First-principles data

Crystal; Symmetry; System; Functional; Remark; Result
tetragonal KNaEuNbO5; #129; -; DFT (r2SCAN); -; largest sphere-integrated spin magnetic moment 6.03 μ_B
orthorhombic holmium rhenium oxide Ho3ReO7; #20; -; DFT (r2SCAN); -; "minimum Re–O interatomic distance 1.89 Å; minimum Ho–O interatomic distance 2.20 Å"
triclinic GaNpO4(OH)2; #2; -; hybrid DFT (HSE06); -; "calculated direct band gap 2.96 eV; calculated electronic band gap E_g with SOC included 2.70 eV; calculated minimum direct band gap with spin-orbit coupling 2.70 eV"
orthorhombic Ti-Nb-Zn-In compound TiNbZnIn; #47; -; DFT (r2SCAN); -; "elastic shear modulus 62.3 GPa; Young's modulus E 161 GPa; Poisson ratio (ν) 0.29; density 7.71 g/cm³; hydrostatic bulk modulus 129 GPa; universal anisotropy index (5G_V/G_R + K_V/K_R − 6) 1.8"
monoclinic C4H3N3; #7; -; N12; -; calculated bandgap 4.3 eV
triclinic Sr2RuIO6; #2; -; DFT (r2SCAN); -; "largest atomic magnetic moment 1.36 μ_B; volume magnetization μ_0M 0.00 T; magnitude of the spin polarisation of the Fermi-level density of states 0.00 %; min(E_non-FM) − E_FM -98 meV per magnetic atom"
a-Ge22.22Sb22.22Se44.44Te11.11; -; -; r²SCAN+rVV10; a learned potential made the glass; "optical relative permittivity ε_opt 11.1; static dielectric constant κ 21.3"
tetragonal Ba2MgGe2O7; #113; substitutional Sb on the Ge site; r²SCAN with HSE06 band edges; -; "number of unpaired spins in charge state +1 0.00; number of unpaired spins in charge state 0 1; number of unpaired spins in charge state -1 0.00"
NbOI2; C2; -; r²SCAN + SOC; The undoped crystal's own electrons and holes change the coefficient by 10 μV/K or more up to 10¹⁹ per cm³ at 900 K, and the second set's often at heavier doping and lower temperature too. Those values, of which some even have their sign reversed, hang on the gap, and on giving electrons and holes the same relaxation time. r2SCAN usually makes a gap too narrow. HSE06 gives these bands a gap of 1.61 eV; "S (undoped, τ ∝ 1/DOS, 600 K) -728 μV K⁻¹; S (undoped, τ ∝ 1/DOS, 900 K) -544 μV K⁻¹"
orthorhombic V-Fe-Pt compound V6FePt; #38; -; DFT (r2SCAN); -; "N(E_F) with SOC 0.73 per eV per atom; cohesion energy calculated with SO coupling 4.93 eV per atom"
cubic Mn-Ni compound MnNi7; #225; -; DFT (r2SCAN); -; "largest atomic magnetic moment 3.51 μ_B; volume magnetization μ_0M 1.15 T; magnitude of the spin polarisation of the Fermi-level density of states 67 %; min(E_non-FM) − E_FM 87 meV per magnetic atom"
trigonal gold chloride AuCl; #154; -; DFT (r2SCAN); -; optical dielectric constant calculated with r2SCAN 3.94